Computed values

1. Sr2AgAl3 (Cm): r2SCAN unscreened plasma frequency 3.5 eV, v_F,rms 0.42 ×10⁶ m/s, density of states at the Fermi level for both spins 0.67 per eV per atom, electron–phonon mass-enhancement parameter λ 0.53, electron-phonon coupling parameter for transport 0.55, phonon energy ħω where cumulative λ_tr(ω) reaches λ_tr/2 14 meV
2. Sn2Zr3ScC2 (P3m1): PBEsol+SOC unscreened plasma frequency 4.0 eV, v_F,rms 0.54 ×10⁶ m/s, density of states at the Fermi level for both spins 0.37 per eV per atom, electron–phonon mass-enhancement parameter λ 0.30, electron-phonon coupling parameter for transport 0.32, phonon energy ħω where cumulative λ_tr(ω) reaches λ_tr/2 20 meV
3. Sn2Sc4CN (P-3m1): r2SCAN plasma frequency along the a axis 5.2 eV, c-axis plasma frequency 1.3 eV
4. cubic Laves phase Fe2Gd: PBEsol ω_p for majority-spin electrons 2.6 eV, majority-spin density of states at the Fermi level 0.42 per eV per atom, majority-spin electron–phonon coupling constant λ 0.36, majority-spin transport electron-phonon coupling constant 0.36, ω_p for minority-spin electrons 2.6 eV, minority-spin electronic density of states N_↓(E_F) 0.51 per eV per atom
5. Sc2Ni2Sn (P4/mbm): PBEsol+SOC plasma frequency along the a axis 3.2 eV, c-axis plasma frequency 5.8 eV
6. Cu4Hf3Si2 (P-62m): PBEsol+SOC unscreened plasma frequency 2.3 eV, v_F,rms 0.27 ×10⁶ m/s, ħω_ln 17 meV, α²F(ω)/ω-weighted RMS phonon energy 22 meV, EPC constant λ × second moment of the phonon energy ⟨ω²⟩ 140 meV², energy below which phonons contribute 50% of the EPC constant λ 17 meV
7. Ru6ScP4 (P-6m2): r2SCAN unscreened plasma frequency 3.1 eV, v_F,rms 0.35 ×10⁶ m/s, ħω_ln 20 meV, α²F(ω)/ω-weighted RMS phonon energy 26 meV, EPC constant λ × second moment of the phonon energy ⟨ω²⟩ 300 meV², energy below which phonons contribute 50% of the EPC constant λ 21 meV
8. Zr5Ge3N (P63/mcm): r2SCAN plasma frequency along the a axis 2.2 eV, c-axis plasma frequency 3.4 eV
9. Zn2AuAg (Fm-3m): r2SCAN unscreened plasma frequency 9.3 eV, v_F,rms 1.49 ×10⁶ m/s, density of states at the Fermi level for both spins 0.23 per eV per atom, electron–phonon mass-enhancement parameter λ 0.45, electron-phonon coupling parameter for transport 0.49, phonon energy ħω where cumulative λ_tr(ω) reaches λ_tr/2 7.1 meV
10. Pd2YGe2 (I4/mmm): r2SCAN plasma frequency along the a axis 4.6 eV, c-axis plasma frequency 6.9 eV
11. AuCa (Cmcm): PBEsol+SOC plasma frequency along the a axis 3.9 eV, plasma frequency along the b axis 4.1 eV, c-axis plasma frequency 5.7 eV
12. BaPdSi (P213): r2SCAN unscreened plasma frequency 2.2 eV, v_F,rms 0.47 ×10⁶ m/s, density of states at the Fermi level for both spins 0.22 per eV per atom, electron–phonon mass-enhancement parameter λ 0.18, electron-phonon coupling parameter for transport 0.17, phonon energy ħω where cumulative λ_tr(ω) reaches λ_tr/2 14 meV
13. ZnPtIrTi (I-4m2): PBEsol+SOC unscreened plasma frequency 5.0 eV, v_F,rms 0.65 ×10⁶ m/s, ħω_ln 17 meV, α²F(ω)/ω-weighted RMS phonon energy 21 meV, EPC constant λ × second moment of the phonon energy ⟨ω²⟩ 93 meV², energy below which phonons contribute 50% of the EPC constant λ 16 meV
14. Heusler AlHfCu2: r2SCAN unscreened plasma frequency 5.8 eV, v_F,rms 0.82 ×10⁶ m/s, ħω_ln 12 meV, α²F(ω)/ω-weighted RMS phonon energy 17 meV, EPC constant λ × second moment of the phonon energy ⟨ω²⟩ 93 meV², energy below which phonons contribute 50% of the EPC constant λ 10 meV
15. CaIn5O8 (F-43m): r2SCAN unscreened plasma frequency 2.7 eV, v_F,rms 0.64 ×10⁶ m/s, density of states at the Fermi level for both spins 0.09 per eV per atom, electron–phonon mass-enhancement parameter λ 0.97, electron-phonon coupling parameter for transport 1.04, phonon energy ħω where cumulative λ_tr(ω) reaches λ_tr/2 24 meV
16. β1-NiZn (P4/mmm): r2SCAN unscreened plasma frequency 6.5 eV, v_F,rms 0.83 ×10⁶ m/s, ħω_ln 17 meV, α²F(ω)/ω-weighted RMS phonon energy 20 meV, EPC constant λ × second moment of the phonon energy ⟨ω²⟩ 48 meV², energy below which phonons contribute 50% of the EPC constant λ 18 meV
17. IrCaGe3 (I4mm): r2SCAN plasma frequency along the a axis 3.8 eV, c-axis plasma frequency 4.9 eV
18. MoW3 (P4/mmm): r2SCAN unscreened plasma frequency 7.5 eV, v_F,rms 0.90 ×10⁶ m/s, density of states at the Fermi level for both spins 0.42 per eV per atom, electron–phonon mass-enhancement parameter λ 0.30, electron-phonon coupling parameter for transport 0.29, phonon energy ħω where cumulative λ_tr(ω) reaches λ_tr/2 21 meV
19. PrPt3B (P4mm): r2SCAN unscreened plasma frequency 3.8 eV, v_F,rms 0.88 ×10⁶ m/s, ħω_ln 16 meV, α²F(ω)/ω-weighted RMS phonon energy 28 meV, EPC constant λ × second moment of the phonon energy ⟨ω²⟩ 82 meV², energy below which phonons contribute 50% of the EPC constant λ 13 meV
20. fluorite-type PtAl2 (Fm-3m): r2SCAN unscreened plasma frequency 8.2 eV, v_F,rms 1.08 ×10⁶ m/s, density of states at the Fermi level for both spins 0.38 per eV per atom, electron–phonon mass-enhancement parameter λ 0.43, electron-phonon coupling parameter for transport 0.41, phonon energy ħω where cumulative λ_tr(ω) reaches λ_tr/2 15 meV
21. LaNi4B (P6/mmm): r2SCAN unscreened plasma frequency 3.4 eV, v_F,rms 0.37 ×10⁶ m/s, density of states at the Fermi level for both spins 0.40 per eV per atom, electron–phonon mass-enhancement parameter λ 0.26, electron-phonon coupling parameter for transport 0.26, phonon energy ħω where cumulative λ_tr(ω) reaches λ_tr/2 16 meV
22. ScGe2 (scandium digermanide) (I41/amd): r2SCAN plasma frequency along the a axis 5.8 eV, c-axis plasma frequency 3.0 eV
23. Au4Mn (I4/m): PBEsol ω_p for majority-spin electrons 5.8 eV, majority-spin density of states at the Fermi level 0.15 per eV per atom, majority-spin electron–phonon coupling constant λ 0.14, majority-spin transport electron-phonon coupling constant 0.15, ω_p for minority-spin electrons 3.1 eV, minority-spin electronic density of states N_↓(E_F) 0.18 per eV per atom
24. Sn2In3RhLa3 (P-62m): PBEsol+SOC unscreened plasma frequency 2.4 eV, v_F,rms 0.43 ×10⁶ m/s, ħω_ln 13 meV, α²F(ω)/ω-weighted RMS phonon energy 14 meV, EPC constant λ × second moment of the phonon energy ⟨ω²⟩ 39 meV², energy below which phonons contribute 50% of the EPC constant λ 13 meV